Computed values

crystal, symmetry, case, theory, remark, result
SbSc4Se2, Cmcm, -, DFT-r2SCAN, -, shear modulus 35.0 GPa; Young's modulus 91.8 GPa; Poisson ratio 0.31; density 4.90 g/cm³; hydrostatic bulk modulus 81.0 GPa; universal anisotropy index 0.65
Ca3AgSn2, P4/mmm, -, DFT-HSE06, -, lowest optical phonon at the zone centre (negative if imaginary) 55.33 cm⁻¹
Cu2PS5, P1, -, r2SCAN+rVV10, -, mean Bader charge (Cu) 0.63 e; mean Bader charge (P) 1.53 e; mean Bader charge (S) -0.56 e
C3F2La6, C2/m, -, DFT-r2SCAN, -, shear modulus 33.9 GPa; Young's modulus 86.6 GPa; Poisson ratio 0.28; density 6.32 g/cm³; hydrostatic bulk modulus 63.8 GPa; universal anisotropy index 0.32
Ba3CaGe2O8, P-3m1, electrons, r2SCAN + spin-orbit coupling, -, Seebeck coefficient at 600 K (doping 1e+18 per cm³) -472 μV/K; Seebeck coefficient at 600 K (doping 1e+19 per cm³) -277 μV/K; Seebeck coefficient at 600 K (doping 1e+20 per cm³) -109 μV/K
amorphous Zn67In20Ga13 oxide, -, -, r2SCAN+rVV10, a learned potential made the glass, harmonic heat capacity (100 K) 0.216 J/(g K); harmonic heat capacity (150 K) 0.305 J/(g K); harmonic heat capacity (200 K) 0.373 J/(g K); harmonic heat capacity (250 K) 0.421 J/(g K); harmonic heat capacity (300 K) 0.456 J/(g K); harmonic heat capacity (400 K) 0.498 J/(g K)
calcium metavanadate (CaV2O6), C2/m, vanadium interstitial, DFT-HSE06, -, transition level above valence band (+4/+3) 1.29 eV; transition level below conduction band (+4/+3) 3.22 eV; transition level above valence band (+1/0) 3.12 eV; transition level below conduction band (+1/0) 1.39 eV
cubic RbH(100) grown on monoclinic Sb2AsS2(20-1), -, -, r2SCAN+rVV10, -, work of separation 0.367 J/m²; shortest distance across 1.84 Å; interface dipole -1.57 eV
As2NiZr3, Pnma, -, DFT-r2SCAN, -, field gradient Vzz (Ni) -2.90 ×10²¹ V/m²; field gradient's asymmetry (Ni) 0.36; quadrupole coupling size (Ni) 11.3 MHz; highest NQR line (Ni) 5.80 MHz
AsF5Sr, Pbcm, -, DFT-r2SCAN, -, highest polar longitudinal frequency 614 cm-1
Al3GaN3P, Cm, "substitutional Mg impurity at the Al site (site 4 of 6), 1 out of 18", MS-B86bl, -, density of states within about 0.4 eV of the Fermi level 0.049 states/eV per atom
HgC3NH4Br2, P-1, -, r2SCAN+rVV10 shifted to the HSE06 gap, -, onset of direct absorption at 1 per μm 3.91 eV; theoretical onset above band gap 0.21 eV; onset of direct absorption at 10 per μm 4.40 eV; direct absorption at 589 nm 0.00 per μm; efficiency of an ideal solar cell 0.5 μm thick by direct absorption 0.1 %